DFT results

| Formula | Symmetry | System | Theory | Result |
|---|---|---|---|---|
| ZnGa2AlAs4 | I-42m | - | DFT (r2SCAN) | formation energy per atom -0.38 eV/atom |
| Mg2VO4(001) | I4_1/amd | a half layer of Mg2O4 termination above V and Mg2O4 | r2SCAN+U | occupied surface-state level above the bulk VBM 0.13 eV; depth of empty surface states below the conduction band minimum 0.24 eV; direction-averaged surface stress (tensile positive) -1.7 N/m |
| MnCu6Ga2 | C2/m | - | DFT (r2SCAN) | Ga 4p orbital occupancy per atom 2.7; centroid of the occupied Ga 4p PDOS (E_F = 0) -3.75 eV |
| MoPt2(100) | Immm | 8.2 Å film | rev-vdW-DF2 | DOS near E_F (about ±0.2 eV) 0.800 states/eV per atom |